hexagonal AlN (10-10)/monoclinic InGa3N4 (010) [wurtzite (11-20)], fit 2 by r²SCAN+rVV10 with HSE06 band edges -> valence band offset ΔE_v (positive if lower in InGa3N4) -0.862 eV, conduction band offset ΔE_c (positive if lower in InGa3N4) 2.59 eV
tetragonal Ba2HfS4 (110)/trigonal Ag2BaS2 (10-11) by r²SCAN+rVV10 with HSE06 band edges -> valence band offset ΔE_v (positive if lower in Ag2BaS2) -0.62 eV, conduction band offset ΔE_c (positive if lower in Ag2BaS2) -0.98 eV
rhombohedral SmSI (0001)/TiO2 (101) [P42/mnm] by r²SCAN+rVV10 with HSE06 band edges (remark: 4f levels left out) -> valence band offset ΔE_v (positive if lower in TiO2) 0.768 eV, conduction band offset ΔE_c (positive if lower in TiO2) 0.570 eV
orthorhombic GdScO3 (001)/rhombohedral Ba3Nb2O8 (01-12) by r²SCAN+rVV10 with HSE06 band edges (remark: 4f levels left out) -> valence band offset ΔE_v (positive if lower in Ba3Nb2O8) 0.82 eV, conduction band offset ΔE_c (positive if lower in Ba3Nb2O8) 0.91 eV
cubic antiperovskite Ca3PN (110)/orthorhombic Si2CN4 (100) by r²SCAN+rVV10 with HSE06 band edges -> valence band offset ΔE_v (positive if lower in Si2CN4) 2.89 eV, conduction band offset ΔE_c (positive if lower in Si2CN4) -1.26 eV
I-42d ZnSnP2(101) on I-42d ZnSiAs2(101), fit 2 by r²SCAN+rVV10 (remark: not checked against measurements) -> valence band offset ΔE_v (positive if lower in ZnSiAs2) -0.16 eV, conduction band offset ΔE_c (positive if lower in ZnSiAs2) -0.20 eV
orthorhombic perovskite BaTiO3 (010)/orthorhombic Sr2PdO3 (001) by r²SCAN+rVV10 with HSE06 band edges -> valence band offset ΔE_v (positive if lower in Sr2PdO3) -2.09 eV, conduction band offset ΔE_c (positive if lower in Sr2PdO3) -0.607 eV
P-4m2 AlInAs2(001) [zincblende (100)] on P4/nmm BiOF(001) by r²SCAN+rVV10 with HSE06 band edges -> valence band offset ΔE_v (positive if lower in BiOF) 3.25 eV
tetragonal CuInSe2 (110)/cubic CuI (110) by HSE06 (remark: not checked against measurements) -> valence band offset ΔE_v (positive if lower in CuI) -0.09 eV, conduction band offset ΔE_c (positive if lower in CuI) -1.90 eV
wurtz-stannite Cu2MgSiSe4 (010)/tetragonal CuInS2 (101) by r²SCAN+rVV10 with HSE06 band edges -> valence band offset ΔE_v (positive if lower in CuInS2) -0.173 eV, conduction band offset ΔE_c (positive if lower in CuInS2) 0.755 eV
rhombohedral RbLuS2 (0001)/cubic Ge (100), fit 2 by r²SCAN+rVV10 with HSE06 band edges -> valence band offset ΔE_v (positive if lower in Ge) -0.447 eV, conduction band offset ΔE_c (positive if lower in Ge) 2.11 eV
tetragonal Ga2Te5 (121)/ReO3-type ScF3 (100) by r²SCAN+rVV10 with HSE06 band edges -> valence band offset ΔE_v (positive if lower in ScF3) 5.89 eV, conduction band offset ΔE_c (positive if lower in ScF3) -1.41 eV
trigonal SrMg2As2 (0001)/orthorhombic GeSe (100) by r²SCAN+rVV10 with HSE06 band edges -> valence band offset ΔE_v (positive if lower in GeSe) -0.09 eV, conduction band offset ΔE_c (positive if lower in GeSe) 0.44 eV
hexagonal GaN (0001)B/cubic BP (111)A, fit 2 by r²SCAN+rVV10 with HSE06 band edges -> valence band offset ΔE_v (positive if lower in BP) -2.11 eV, conduction band offset ΔE_c (positive if lower in BP) -0.860 eV
orthorhombic LaGaO3 (100)/orthorhombic perovskite GdGaO3 (001) by r²SCAN+rVV10 with HSE06 band edges (remark: 4f levels left out) -> valence band offset ΔE_v (positive if lower in GdGaO3) -0.183 eV, conduction band offset ΔE_c (positive if lower in GdGaO3) -0.502 eV
trigonal SnSe2 (0001)/tetragonal SnO2 (100) by r²SCAN+rVV10 with HSE06 band edges -> valence band offset ΔE_v (positive if lower in SnO2) 2.46 eV, conduction band offset ΔE_c (positive if lower in SnO2) 0.880 eV
cubic CrN (100)/β-Mg2Si (110) by r²SCAN+rVV10 with HSE06 band edges -> valence band offset ΔE_v (positive if lower in Mg2Si) -0.525 eV, conduction band offset ΔE_c (positive if lower in Mg2Si) 0.556 eV
cubic RbAu (110)/tetragonal InGaSb2 (100) [zincblende (110)] by r²SCAN+rVV10 with HSE06 band edges -> valence band offset ΔE_v (positive if lower in InGaSb2) -0.363 eV, conduction band offset ΔE_c (positive if lower in InGaSb2) -0.295 eV
hexagonal Ba4Ta2O9 (0001)/orthorhombic CsO (011) by r²SCAN+rVV10 with HSE06 band edges -> valence band offset ΔE_v (positive if lower in CsO) -1.16 eV, conduction band offset ΔE_c (positive if lower in CsO) 1.21 eV
Fm-3m CdF2(110) on F-43m CdTe(110) by r²SCAN+rVV10 with HSE06 band edges -> valence band offset ΔE_v (positive if lower in CdTe) -4.14 eV, conduction band offset ΔE_c (positive if lower in CdTe) -0.203 eV
hexagonal LiO (0001)/α-Li2O (111) by r²SCAN+rVV10 with HSE06 band edges -> valence band offset ΔE_v (positive if lower in Li2O) -0.37 eV, conduction band offset ΔE_c (positive if lower in Li2O) -2.67 eV
trigonal SnS2 (0001)/tetragonal Ga2Te5 (101) by r²SCAN+rVV10 with HSE06 band edges -> valence band offset ΔE_v (positive if lower in Ga2Te5) -1.61 eV, conduction band offset ΔE_c (positive if lower in Ga2Te5) -0.820 eV
B1 LiF (100)/cubic C (100) by r²SCAN+rVV10 with HSE06 band edges -> valence band offset ΔE_v (positive if lower in C) -2.24 eV, conduction band offset ΔE_c (positive if lower in C) 4.30 eV
trigonal HfS2 (0001)/triclinic In4Sn3O12 (01-1) by r²SCAN+rVV10 with HSE06 band edges -> valence band offset ΔE_v (positive if lower in In4Sn3O12) 0.92 eV, conduction band offset ΔE_c (positive if lower in In4Sn3O12) -0.02 eV